First-principles data

Within DFT (r2SCAN), ordered K0.5Li0.5BaB6Se in No. 44 is found to have a cell volume of 506.2 Å³ and a number of atoms in the cell of 36.
VO2F in No. 63 was studied in r2SCAN+rVV10, where its cell volume equals 185.4 Å³ and its number of atoms in the cell equals 16.